1. monoclinic AgMnO4 [P21/c, no. 14], V_O defect, 4e site (0.2, 0.65, 0.09): r2SCAN with HSE06 band edges (remark: further charges may be stable) (2+/+) CTL above the VBM 0.26 eV, (2+/+) CTL below the CBM 1.18 eV
2. triclinic BaYF5 [P-1, no. 2]: DFT-r2SCAN E_f -4.36 eV/atom
3. Fm-3m TiN(100) on Pm-3m RbAu(110), fit 2: r2SCAN+rVV10 (remark: this method failed a lab check: work of separation) ideal work of separation 0.594 J/m2
4. K2ZrSi3O9 [P63/m], N on O's site, site 6h at 0.48 0.39 0.25: r2SCAN with HSE06 band edges (remark: further charges may be stable) unpaired electron count at charge 0 1, unpaired electron count at charge -1 0.00
5. tetragonal Ag2MgGeTe4 [I-4, no. 82], temperature: 300: DFT-r2SCAN maximum directional lattice thermal conductivity at 300 K from the Boltzmann transport equation with r2SCAN 1.07 W m-1 K-1, mean κ_lat at 300 K with no phonon–isotope scattering (r2SCAN phonon BTE) 1.08 W m-1 K-1, four-phonon contribution to the total scattering rate of heat-carrying phonons at 300 K (r2SCAN) 25 %, r2SCAN BTE mean free path Λ50 at 50% thermal conductivity accumulation at 300 K 65.5 nm, lattice thermal conductivity κa at 300 K from r2SCAN BTE calculations 1.07 W m-1 K-1, component of the lattice thermal conductivity tensor along b at 300 K (DFT-r2SCAN, BTE) 1.07 W m-1 K-1
6. orthorhombic MnVO4 [Pmc21, no. 26]: DFT-r2SCAN density of states within about 0.4 eV of the Fermi energy 0.239 states/eV per atom, electron spin polarization in an energy window around EF 97.51 %, largest single-site spin moment (m_max) 2.757 Bohr magnetons
7. hexagonal Mn3SnO8 [P63mc, no. 186], at a temperature of 600 K: r2SCAN+U lattice thermal conductivity along the a axis within a single 100 nm grain 7.5 W m-1 K-1, κL along b in a single 100 nm grain 7.5 W m-1 K-1, κL along c in a single 100 nm grain 5.2 W m-1 K-1
8. Rb2S2 [P-62m]: DFT-r2SCAN refractive index n⊥ for polarisation normal to c 1.667, refractive index for polarisation parallel to the c-axis 1.836
9. B11 TiAg: DFT-r2SCAN electronic density of states at the Fermi level N(EF) 0.56 per eV per atom
10. monoclinic AuTeI [P21/c, no. 14]: r2SCAN+rVV10 E_f -0.13 eV/atom
11. triclinic ordered GeSe0.25S0.75 [P-1, no. 2], Ge 3d XPS peak, reference: germanium, in space group 227: DFT-r2SCAN VBM-referenced binding energy (BE) 29.90 eV, core-level binding energy shift 0.54 eV, initial-state core-level shift 0.05 eV, final-state part of the XPS binding energy shift 0.48 eV
12. GaAs0.9375P0.0625/Al0.875Ga0.125As0.875P0.125 on GaAs(001): HSE06 with spin–orbit coupling conduction band offset ΔEc (positive if lower in GaAs0.9375P0.0625) 0.0685 eV, valence band offset ΔEv (positive if lower in Al0.875Ga0.125As0.875P0.125) 0.541 eV, computed band gap Eg of GaAs0.9375P0.0625 1.35 eV, computed band gap Eg of Al0.875Ga0.125As0.875P0.125 1.96 eV
13. monoclinic Ag3Au2In2 [C2/m, no. 12]: DFT-r2SCAN unscreened free-electron (Drude) plasma energy 7.44 eV, minimum Drude plasma frequency over polarization directions 6.97 eV, lowest plasmon excitation energy 9.40 eV, −ε′/ε″ (633 nm) 1.4, αs (opaque sample) 20 %, T_vis of a 10 nm film 23 %
14. orthorhombic Ca2MgCu [Cmcm, no. 63]: DFT-r2SCAN shortest Mg–Cu distance 2.68 Å, shortest Ca–Cu distance 3.05 Å
15. hexagonal Zr4CuInC2 [P-6m2, no. 187]: DFT-r2SCAN plasma frequency 2.91 eV, root-mean-square Fermi velocity 2.92 ×10⁵ m/s, bulk resistivity × electron mean free path 21.2 ×10⁻¹⁶ Ω m², ωp,min 1.51 eV, largest principal plasma frequency 3.40 eV, resistivity–mean free path product along the best axis 16.5 ×10⁻¹⁶ Ω m²
16. trigonal ordered WPbS2.5Se1.5 [P3m1, no. 156], at 1.5 GPa: r2SCAN+rVV10 density of states within about 0.4 eV of the Fermi energy 0.397 states/eV per atom